Calculated properties

- AlGa3GeAs2Se [Cm, no. 8]: DFT-PBEsol cell volume 370.8 Å³, number of atoms in the cell 16
- Pb3C2Ge [P3m1, no. 156]: DFT-PBEsol conventional cell volume 134.4 Å³, number of atoms in the cell 6
- Pb2ZrTiO6 [P4mm]: MACE-MPA-0+D3(BJ) (machine-learned potential) volume of the unit cell 139.8 Å³, number of atoms in the cell 10
- Ti5Rh4Ir [P4/mmm, no. 123]: DFT (r2SCAN) volume of the unit cell (Z = 1) 147.7 Å³